First-principles data

1. Ni7O8 (space group Pmmm): r2SCAN+U density 6.30 g/cm³, energy above competing phases 39 meV/atom
2. RbPd2PbBi (space group Cmcm, No. 63), spin-unpolarized: r2SCAN density 8.32 g/cm³, cohesive energy 3.12 eV/atom, states at Fermi level 0.438 per eV per atom
3. BaTl3 (space group Pm-3m, No. 221): r2SCAN density 9.44 g/cm³, energy above competing phases 93 meV/atom, cohesive energy 2.38 eV/atom, states at Fermi level 0.78 per eV per atom
4. CuNiBr4 (space group P21, No. 4): r2SCAN+U+rVV10 density 5.11 g/cm³
5. YV6Sn6 (space group P6/mmm): r2SCAN+rVV10 density 7.75 g/cm³, energy above competing phases -2 meV/atom, cohesive energy 4.51 eV/atom, states at Fermi level 0.31 per eV per atom
6. AlBP2 (space group R3m, No. 160): PBEsol density 2.615 g/cm³, mean distance to the nearest neighbour 2.076 Å, lattice constant a 3.505 Å, lattice constant c 17.86 Å, mean distance from the P site to its first shell of neighbours 2.134 Å
7. TaCuB4 (space group P6/mmm, No. 191): r2SCAN density 8.79 g/cm³, energy above competing phases 221 meV/atom, cohesive energy 6.25 eV/atom, states at Fermi level 0.24 per eV per atom
8. RaTe (space group Fm-3m, No. 225): PBE density 6.12 g/cm³, cohesive energy 3.56 eV/atom
9. Ba3FeO4 (space group P63/m, No. 176): r2SCAN+U density 5.63 g/cm³, energy above competing phases 39 meV/atom
10. zinc-blende ZnS (space group F-43m, No. 216), biaxially strained by +1.6% in the (001) plane: PBEsol density 4.175 g/cm³, mean distance to the nearest neighbour 2.327 Å, shortest distance from Zn to its first shell of neighbours 2.327 Å, longest distance from Zn to its first shell of neighbours 2.327 Å [measured: unstrained ZnS (zinc blende, F-43m): density 4.1 g/cm³ (average for mineral)]
11. KCu3Se3 (space group Pm-3n, No. 223): r2SCAN density 5.00 g/cm³, energy above competing phases 12 meV/atom, cohesive energy 3.38 eV/atom, states at Fermi level 0.65 per eV per atom
12. Ho2NiPt6 (space group R-3m): r2SCAN density 16.52 g/cm³, energy above competing phases 67 meV/atom, states at Fermi level 0.58 per eV per atom